## SnCa3Te4 (No. 166), temperature: 600, bands: hse06, carriers: holes, doping: 19
perturbation theory (r²SCAN) results
electronic relative permittivity ε_el provided to AMSET: 8.1